Task: estimate the DFT-r2SCAN result for ScTi3Fe4Sb4 (space group P-43m, no. 215).
Answer: net magnetic moment 4.88 μB per formula unit

Task: estimate the DFT-r2SCAN result for VS3 (space group C2/m, no. 12).
Answer: magnetic moment 0.53 μB per formula unit

Task: estimate the DFT-r2SCAN result for ReGa (space group P3m1, no. 156).
Answer: net moment 0.00 μB per formula unit

Q: What does DFT-PBEsol give for Nb3WC4 (space group Pmmn, no. 59)?
A: The net moment is 0.00 μB/formula unit.

Task: estimate the r2SCAN+rVV10 result for BiInNbTe5 (space group P1, no. 1) (remark: the magnetic order is undecided).
Answer: magnetic moment 0.1 μB per formula unit

Q: What does AM05 give for cattierite (cobalt disulfide)?
A: The total magnetic moment per formula unit is 0.98 μB.

Task: estimate the DFT-r2SCAN result for Er2Fe15Co2 (space group R-3m, no. 166) (remark: 4f moments left out).
Answer: net moment 41.98 μB per formula unit

Task: estimate the DFT-HSE06 result for Ru3Ir2Co (space group P-3m1, no. 164) (remark: another spin order may be lower).
Answer: magnetic moment 3.31 μB per formula unit

Task: estimate the DFT-r2SCAN result for CoRhTiSe4 (space group Cm).
Answer: magnetic moment per formula unit 0.00 μB

Q: What does r2SCAN+U+rVV10 give for CuVBr4 (space group Cmcm, no. 63) (remark: the magnetic order is undecided)?
A: The magnetic moment is 2.00 μB per formula unit.

Q: What does DFT (LDA) give for VRhSb (space group F-43m, no. 216) (remark: other calculations of this phase find no net moment)?
A: The total magnetic moment per formula unit is 1.00 μB.

Q: What does r2SCAN+rVV10 give for Rb3U2TiTe6 (space group C2/m, no. 12)?
A: The magnetic moment is 7.00 μB per formula unit.

Task: estimate the DFT-r2SCAN result for Mo2Ga2C (space group P-3m1, no. 164).
Answer: net moment per formula unit 0.00 μB

Q: What does r2SCAN+rVV10 give for Pb2TiO4 (space group Pnma)?
A: The total spin moment is 0.00 μB/formula unit.

Task: estimate the DFT-r2SCAN result for AgP2 (silver diphosphide) (space group P2_1/c, no. 14).
Answer: magnetic moment 0.00 μB/formula unit

Task: estimate the HLE17 result for CrIr2Sn (space group Fm-3m, no. 225) (remark: another spin order may be lower).
Answer: magnetic moment per formula unit 4.23 μB

Q: What does DFT-r2SCAN give for Ni2MnSi (space group I4/mmm, no. 139)?
A: The net moment is 4.63 μB/formula unit.

Task: estimate the r2SCAN+rVV10 result for Ba4GeSiAs8 (space group I-4, no. 82).
Answer: total spin moment per formula unit 0.00 μB

Q: What does r2SCAN+rVV10 give for Ba2ZnTeO6 (space group Fm-3m, no. 225)?
A: The magnetic moment per formula unit is 0.00 μB.

Task: estimate the DFT-HSE06 result for Sr5CaSi2O10 (space group P4/mcc).
Answer: magnetic moment 0.00 μB/formula unit

Q: What does DFT-PBEsol give for Rb2MnF6 (rubidium hexafluoromanganate(IV)) (space group Fm-3m, no. 225)?
A: The net magnetic moment per formula unit is 3.00 μB.

Q: What does DFT-HSE06 give for PrLuSe3 (space group Cmcm, no. 63) (remark: other calculations of this phase find no net moment)?
A: The net magnetic moment per formula unit is 2.0 μB.

Task: estimate the PBE+U result for CaNiF5 (space group C2/c, no. 15).
Answer: magnetic moment 0.00 μB per formula unit

Q: What does r2SCAN+rVV10 give for half-Heusler NaZnAs?
A: The net magnetic moment is 0.00 μB/formula unit.

Task: estimate the DFT-r2SCAN result for K2Ca2Fe4O9 (space group P4/mmm).
Answer: magnetic moment 0.00 μB per formula unit

Task: estimate the r2SCAN+rVV10 result for LiClO4·H2O (space group C2, no. 5).
Answer: magnetic moment 0.00 μB/formula unit

Q: What does DFT-r2SCAN give for BiIr3S6 (space group P-31c, no. 163)?
A: The total magnetic moment per formula unit is 0.00 μB.

Task: estimate the DFT-r2SCAN result for α-IrSn4.
Answer: magnetic moment 0.00 μB per formula unit

Task: estimate the DFT-r2SCAN result for ThPuTe2 (space group Fm-3m, no. 225) (remark: the magnetic order is undecided).
Answer: total spin moment per formula unit 0.00 μB

Task: estimate the DFT-r2SCAN result for BaNb2O3(PO4)2 (space group R-3m, no. 166).
Answer: total spin moment 0.00 μB/formula unit

Q: What does r2SCAN+rVV10 give for EuCu16Cd7Sn8Te24S8 (space group Cm, no. 8) (remark: the magnetic order is undecided)?
A: The total spin moment is 6.95 μB/formula unit.

Q: What does r2SCAN+U+rVV10 give for Ag2MnCl4 (space group Fd-3m, no. 227)?
A: The total spin moment is 0.00 μB per formula unit.